{"compound": "TiNb2Cu", "space_group": "R-3m, #166", "method": "DFT-r2SCAN", "volume of the unit cell (hexagonal axes, 24 atoms) [Å³]": 385.9, "volume per atom [Å³]": 16.08}
{"compound": "ScGaN2", "space_group": "P4/mmm, #123", "method": "DFT-PBE", "volume of the unit cell [Å³]": 43.32, "number of formula units Z": 1}
{"compound": "HfCo2B2", "space_group": "Fddd, #70", "method": "DFT-r2SCAN", "volume of the unit cell (Z = 8) [Å³]": 431.2}
{"compound": "YRhCd4", "space_group": "F-43m", "method": "DFT (LDA)", "volume of the unit cell (Z = 4) [Å³]": 454.6, "volume per atom [Å³]": 18.94}
{"compound": "Ga4SbAs3", "space_group": "I-42m, #121", "method": "GFN1-xTB (tight binding)", "volume of the unit cell [Å³]": 404.1, "number of formula units Z": 2, "volume per atom [Å³]": 25.26}
{"compound": "Fe2PdPt5", "space_group": "I4/mmm, #139", "method": "DFT-r2SCAN", "remark": "not the ground state", "volume of the unit cell [Å³]": 234.4, "number of formula units Z": 2}
{"compound": "AgCdGaTe3", "space_group": "Cm", "method": "HSE06+D3", "volume of the unit cell [Å³]": 368.0, "number of atoms in the cell": 12}
{"compound": "AlB3N2Sb2", "space_group": "R3m", "method": "DFT-PBEsol", "volume of the unit cell (hexagonal axes) [Å³]": 313.9, "number of formula units Z": 3}
{"compound": "HgZn3SSe3", "space_group": "Cm, #8", "method": "DFT-r2SCAN", "volume of the unit cell [Å³]": 374.3, "number of atoms in the cell": 16, "volume per atom [Å³]": 23.40}
{"compound": "Cs2Li4PSb", "space_group": "Pmm2, #25", "method": "DFT-r2SCAN", "volume of the unit cell [Å³]": 228.7, "number of atoms in the cell": 8}
{"compound": "ZnSnN2", "space_group": "P3m1, #156", "method": "DFT-PBEsol", "volume of the unit cell [Å³]": 53.78, "number of atoms in the cell": 4, "volume per atom [Å³]": 13.45}
{"compound": "SnCd2STe2", "space_group": "C2/m, #12", "method": "DFT-r2SCAN", "volume of the unit cell [Å³]": 647.6, "number of atoms in the cell": 24, "volume per atom [Å³]": 26.98}
{"compound": "Mg2CuAgSb2", "space_group": "P-4m2, #115", "method": "DFT-r2SCAN", "volume of the unit cell (6 atoms) [Å³]": 128.0}
{"compound": "Mg3CdTeS3", "space_group": "R3m", "method": "DFT (LDA)", "volume of the unit cell (hexagonal axes) [Å³]": 604.9, "number of formula units Z": 3}
{"compound": "LaNiAl", "space_group": "C2/m", "method": "HISS+SOC", "volume of the unit cell [Å³]": 250.4, "number of atoms in the cell": 12}
{"compound": "BaSr3Rh4Co4Sn8", "space_group": "I4mm", "method": "r²SCAN+rVV10", "volume of the unit cell [Å³]": 844.9, "number of formula units Z": 2}
{"compound": "BaAl2O4", "space_group": "P21/m", "method": "DFT-HSE06", "volume of the unit cell [Å³]": 167.1, "number of formula units Z": 2}
{"compound": "Nd7Mo7O30", "space_group": "R-3", "method": "r²SCAN+U", "volume of the unit cell (hexagonal axes, Z = 3) [Å³]": 1680}
{"compound": "Ti2Pd5Cu", "space_group": "I4/mmm, #139", "method": "DFT-PBEsol", "volume of the unit cell [Å³]": 227.0, "number of formula units Z": 2}
{"compound": "BeSiP2", "space_group": "I-42d", "method": "DFT-r2SCAN", "volume of the unit cell (16 atoms) [Å³]": 267.0}
{"compound": "Fe2Al", "space_group": "P-3m1, #164", "method": "DFT-r2SCAN", "volume of the unit cell (3 atoms) [Å³]": 36.93, "volume per atom [Å³]": 12.31}
{"compound": "Ba8Sb4H2O", "space_group": "I4/mmm, #139", "method": "r²SCAN+rVV10", "volume of the unit cell [Å³]": 1014, "number of formula units Z": 2}
{"compound": "Pb2HfZrO6", "space_group": "P4/mmm, #123", "method": "DFT-PBEsol", "volume of the unit cell [Å³]": 140.8, "number of atoms in the cell": 10}
{"compound": "Cu3Si2", "space_group": "R-3m, #166", "method": "r²SCAN+D4", "volume of the unit cell (hexagonal axes) [Å³]": 180.5, "number of formula units Z": 3}